First-principles data

SbTeI [C2/m] was studied in r2SCAN+rVV10, where its occupied Te 5p band centre relative to the VBM equals -2.40 eV, its per-atom electron population of the occupied I(5p) states equals 5.3 and its occupied I 5p band centre relative to the VBM equals -1.92 eV.
Rb3Sr2US6 [C2/m] was studied in r2SCAN+rVV10, where its occupied S 3p band centre relative to the VBM equals -1.61 eV.
Ag$_{2}$Cr$_{3}$NbS$_{8}$ [P1, triclinic] was studied in r²SCAN, where its occupied S 3p band centre relative to the VBM equals -2.90 eV.
K2LiNp2S6 [C2/m] was studied in r2SCAN+rVV10, where its occupied S 3p band centre relative to the VBM equals -2.09 eV.
Within r2SCAN+rVV10, NiPaSn$_{2}$S$_{5}$ [Cmc2$_{1}$, orthorhombic] is found to have an occupied Sn 5s band centre relative to the VBM of -5.80 eV, a per-atom electron population of the occupied Sn(5p) states of 1.6, a per-atom electron population of the occupied S(3p) states of 4.5 and an occupied S 3p band centre relative to the VBM of -3.50 eV.
Within r²SCAN, KAgZrSeS$_{2}$ [P2$_{1}$/m, monoclinic] is found to have an occupied Se 4p band centre relative to the VBM of -2.59 eV, a per-atom electron population of the occupied S(3p) states of 4.8 and an occupied S 3p band centre relative to the VBM of -3.19 eV.
Cs$_{2}$TaNiSe$_{4}$ [C2/c, monoclinic] was studied in r2SCAN+rVV10, where its occupied Se 4p band centre relative to the VBM equals -2.88 eV.
CsAcS$_{2}$ [R$\bar{3}$m, rhombohedral] was studied in r2SCAN+rVV10, where its occupied S 3p band centre relative to the VBM equals -0.76 eV.